Simulation summary

Br₂ClSb (P1) / rVV10 (remark: doubtful: it relaxed to a cell whose proportions differ from the given one's by over 8%) / unit cell volume (Z = 2) 266.8 Å³
AuPdSi₄ (P4/mmm) / DFT (r2SCAN) / unit cell volume 102.4 Å³ / number of formula units Z 1 / volume per atom 17.07 Å³
GaSiAs (Pmn21) / DFT (r2SCAN) / unit cell volume (Z = 4) 262.2 Å³
In₂LuNi (Cmcm) / DFT (r2SCAN) / unit cell volume 317.3 Å³ / number of formula units Z 4
Be₂LiNa₃S₄ (Cm) / DFT (r2SCAN) / unit cell volume 350.5 Å³ / number of formula units Z 2
AlIrMnV (F-43m) / DFT (r2SCAN) / unit cell volume 203.2 Å³ / number of formula units Z 4
ordered Cd₀.₇₅Zn₀.₂₅Te₀.₂₅S₀.₇₅ (Pmm2) / hybrid DFT (HSE06) / unit cell volume (8 atoms) 209.9 Å³
As₆Ga₇Sb (R3m) / PET-OMat-S (machine-learned potential) / unit cell volume (hexagonal axes, Z = 3) 1037 Å³
Au₈BaLa₂Sr (Immm) / vdW-DF3-opt2 / unit cell volume 608.3 Å³ / number of formula units Z 2
ordered Hf₀.₅Zr₀.₅RuN₂ (P3m1) / rev-vdW-DF2 / unit cell volume 103.1 Å³ / number of atoms in the cell 8
Nb4AlC3 (P63/mmc) / PBE0 / unit cell volume 204.2 Å³ / number of formula units Z 2
BrN₃Rb₂ (I4/mcm) / DFT (r2SCAN) / unit cell volume (24 atoms) 578.2 Å³
rubidium hexafluorohafnate(IV) (Fm-3m) / hybrid DFT (HSE06) / unit cell volume 719.3 Å³ / number of atoms in the cell 36
Hf₂O₁₂Rb₄Sn₂Zr (P-3m1) / DFT (r2SCAN) / unit cell volume 306.0 Å³ / number of atoms in the cell 21 / volume per atom 14.57 Å³
BaCa5O6 (C2/m) / SevenNet-l3i5 (machine-learned potential) / unit cell volume (Z = 2) 373.0 Å³
wolframite-type MgWO4 (P2/c) / r2SCAN, at 300 K with vibrations / unit cell volume (Z = 2) 132.7 Å³